Simulation summary

Within r2SCAN+U, InW3O9 (P6mm) is found to have an E above hull of 49 meV atom⁻¹, a density of states at the Fermi level of 0.10 per eV per atom, a bare electronic specific heat coefficient γ of 3.1 mJ/(mol K²) and a density of 7.44 g/cm3.

Within r2SCAN meta-GGA, cubic Co4 Cu1 Ta1 (F-43m, cubic) is found to have an E above hull of 71 meV atom⁻¹, a cohesive energy per atom of 5.12 eV/atom, a density of states at the Fermi level of 1.05 per eV per atom, a bare electronic specific heat coefficient γ of 14.94 mJ/(mol K²), a density of 11.02 g/cm3 and a heat of formation with spin-orbit effects included of 0.001 eV/atom.

Within r2SCAN meta-GGA, tetragonal Co1 La2 N1 Pd1 (P4/mmm, tetragonal) is found to have an E above hull of 106 meV atom⁻¹, a cohesive energy per atom of 5.14 eV/atom, a density of states at the Fermi level of 0.35 per eV per atom, a bare electronic specific heat coefficient γ of 4.10 mJ/(mol K²) and a density of 7.66 g/cm3.

Within r2SCAN meta-GGA, WPd6Pt (Amm2) is found to have an E above hull of 82 meV atom⁻¹, a cohesive energy per atom of 4.84 eV/atom, a density of states at the Fermi level of 0.67 per eV per atom, a bare electronic specific heat coefficient γ of 12.64 mJ/(mol K²), a density of 14.16 g/cm3 and a heat of formation with spin-orbit effects included of -0.055 eV/atom.

Within r2SCAN meta-GGA, orthorhombic In4 Ir1 Pt1 Sc2 (Amm2, orthorhombic) is found to have an E above hull of 38 meV atom⁻¹, a cohesive energy per atom of 4.48 eV/atom, a density of states at the Fermi level of 0.43 per eV per atom, a bare electronic specific heat coefficient γ of 8.08 mJ/(mol K²), a density of 9.46 g/cm3 and a heat of formation with spin-orbit effects included of -0.662 eV/atom.

Within r2SCAN meta-GGA, Sc6Ge2AsTe3 (C2/m) is found to have an E above hull of 12 meV atom⁻¹, a cohesive energy per atom of 4.77 eV/atom, a density of states at the Fermi level of 0.24 per eV per atom, a bare electronic specific heat coefficient γ of 6.7 mJ/(mol K²), a density of 5.20 g/cm3 and a heat of formation with spin-orbit effects included of -1.302 eV/atom.

Within r2SCAN meta-GGA, La2FeRhSi4 (Amm2) is found to have an E above hull of 35 meV atom⁻¹, a cohesive energy per atom of 5.36 eV/atom, a density of states at the Fermi level of 0.63 per eV per atom, a bare electronic specific heat coefficient γ of 11.92 mJ/(mol K²) and a density of 6.03 g/cm3.

tetragonal Ta1 Ti2 Zn3 (P4/mmm, tetragonal) was studied in r2SCAN meta-GGA, where its E above hull equals 46 meV atom⁻¹, its cohesive energy per atom equals 3.81 eV/atom, its density of states at the Fermi level equals 0.46 per eV per atom, its bare electronic specific heat coefficient γ equals 6.48 mJ/(mol K²), its density equals 8.45 g/cm3 and its heat of formation with spin-orbit effects included equals -0.188 eV/atom.

Within r2SCAN meta-GGA, monoclinic Mn1 Na2 Pu1 Se4 (P2/m, monoclinic) is found to have an E above hull of 18 meV atom⁻¹, a cohesive energy per atom of 3.73 eV/atom, a density of states at the Fermi level of 0.22 per eV per atom, a bare electronic specific heat coefficient γ of 4.24 mJ/(mol K²), a density of 5.64 g/cm3 and a heat of formation with spin-orbit effects included of -1.398 eV/atom.

Within r2SCAN+U, Sr2CuFeO6 (P4/mmm) is found to have an E above hull of 62 meV atom⁻¹, a density of states at the Fermi level of 0.38 per eV per atom, a bare electronic specific heat coefficient γ of 8.8 mJ/(mol K²) and a density of 5.75 g/cm3.

Ti3Fe4P4 (Immm) was studied in r2SCAN meta-GGA, where its E above hull equals 80 meV atom⁻¹, its cohesive energy per atom equals 5.03 eV/atom, its density of states at the Fermi level equals 0.57 per eV per atom, its bare electronic specific heat coefficient γ equals 14.7 mJ/(mol K²) and its density equals 6.09 g/cm3.

orthorhombic Ir1 Sn3 Y4 (Pmm2, orthorhombic) was studied in r2SCAN meta-GGA, where its E above hull equals 87 meV atom⁻¹, its cohesive energy per atom equals 4.98 eV/atom, its density of states at the Fermi level equals 0.66 per eV per atom, its bare electronic specific heat coefficient γ equals 12.48 mJ/(mol K²), its density equals 7.19 g/cm3 and its heat of formation with spin-orbit effects included equals -0.805 eV/atom.

ZrTi3S6 (P-31c) was studied in r2SCAN meta-GGA, where its E above hull equals 40 meV atom⁻¹, its cohesive energy per atom equals 5.41 eV/atom, its density of states at the Fermi level equals 0.35 per eV per atom, its bare electronic specific heat coefficient γ equals 8.2 mJ/(mol K²) and its density equals 3.73 g/cm3.

Within r2SCAN meta-GGA, tetragonal Ir2 Y3 (I4/mcm, tetragonal) is found to have an E above hull of 22 meV atom⁻¹, a cohesive energy per atom of 6.14 eV/atom, a density of states at the Fermi level of 0.49 per eV per atom, a bare electronic specific heat coefficient γ of 5.75 mJ/(mol K²), a density of 9.54 g/cm3 and a heat of formation with spin-orbit effects included of -0.800 eV/atom.

orthorhombic In3 Mg2 Sc3 (Immm, orthorhombic) was studied in r2SCAN meta-GGA, where its E above hull equals 84 meV atom⁻¹, its cohesive energy per atom equals 3.18 eV/atom, its density of states at the Fermi level equals 0.55 per eV per atom, its bare electronic specific heat coefficient γ equals 10.40 mJ/(mol K²) and its density equals 4.88 g/cm3.

rhombohedral Nb1 S8 Ti3 (R-3m, rhombohedral) was studied in r2SCAN+rVV10, where its E above hull equals 22 meV atom⁻¹, its cohesive energy per atom equals 5.27 eV/atom, its density of states at the Fermi level equals 0.38 per eV per atom, its bare electronic specific heat coefficient γ equals 10.7 mJ/(mol K²) and its density equals 3.44 g/cm3.